Calculated properties

According to DFT (r2SCAN), CaTiNi2 (P4/mmm, #123) has a λ at the reflectance dip of 430 nm and a reflectance at the dip minimum of 37 %.
According to r²SCAN+rVV10, C8H15ClFNO4 (P-1) has a ΔE(VB1–VB2) of 0.00 eV.
According to MEAM (force field), CoPt3 (C2/m, #12) (+3.6% (001) biaxial strain) (remark: without LO-TO splitting) has a highest-frequency Γ mode without LO–TO splitting of 318 cm^-1.
At the DFT (PBEsol) level, TiIr2Ga (P4/mmm, #123) shows a V/N of 14 Å3/atom.
At the r²SCAN+U level, MgMn3CrO8 (C2/m) shows a Mn 3d PDOS per atom integrated over occupied states of 4.8, a VBM-referenced center of mass of the occupied Mn 3d partial DOS of -5.08 eV, a Cr 3d PDOS per atom integrated over occupied states of 4.1, a VBM-referenced center of mass of the occupied Cr 3d partial DOS of -3.72 eV, an O 2p PDOS per atom integrated over occupied states of 5.0 and a VBM-referenced center of mass of the occupied O 2p partial DOS of -4.57 eV.
According to r²SCAN+rVV10, C2H8ONI (P-1) has a principal component of the electric field gradient at the oxygen site of -17.0 ×10²¹ V/m², an EFG asymmetry parameter η at the O site of 0.88, an unsigned quadrupole coupling constant (QCC) of O of 10.5 MHz, a highest O NQR frequency of 2.84 MHz, a principal component of the electric field gradient at the nitrogen site of 1.95 ×10²¹ V/m² and an EFG asymmetry parameter η at the N site of 0.56.
At the DFT (r2SCAN) level, Sc4As3P (Cmmm) shows a barycentre of the filled part of the P 3p band referenced to the Fermi energy of -2.71 eV.
At the r²SCAN+rVV10 level, Ra4Cu2O4IBr (P2/m) shows a mean Bader atomic volume of radium of 32.1 Å³, a mean Bader atomic volume of copper of 26.2 Å³, a mean Bader atomic volume of oxygen of 18.0 Å³, a mean Bader atomic volume of iodine of 49.3 Å³ and a mean Bader atomic volume of bromine of 42.6 Å³.
At the DFT (r2SCAN) level, Ca2PdGe2 (C2/m, #12) shows an imaginary dielectric function ε2 (interband only) at 0.5 eV of 34, an imaginary dielectric function ε2 (interband only) at 0.75 eV of 23, an imaginary dielectric function ε2 (interband only) at 1 eV of 13, an imaginary dielectric function ε2 (interband only) at 1.25 eV of 11, an imaginary dielectric function ε2 (interband only) at 1.5 eV of 11 and an imaginary dielectric function ε2 (interband only) at 2 eV of 12.
At the DFT (r2SCAN) level, Ag4Zn3 (P6/mmm, #191) shows a spectral reflectance R(λ) at 450 nm of 71 %, a spectral reflectance R(λ) at 550 nm of 72 %, a spectral reflectance R(λ) at 633 nm of 73 % and a spectral reflectance R(λ) at 650 nm of 72 %.
According to DFT (PBEsol), a neutral vacancy on the germanium sublattice (V_Ge) (site 2 of 2) in Si3CGe2 (P3m1, #156) (24-atom host supercell) has a mean outward relaxation of the nearest neighbours around the defect of -0.509 Å and a maximum host-atom displacement of 0.574 Å.
According to DFT (r2SCAN), Mn5CoNi (R3m, #160) has a unit cell dimension a of 2.444 Å, a cell parameter along the c axis of 42.05 Å, a D_calc of 8.986 g/cm³, an average nearest-neighbour interatomic distance of 2.421 Å, a shortest Co–neighbor distance in the first coordination shell of 2.402 Å and a largest Co–ligand distance in the first coordination shell of 2.480 Å.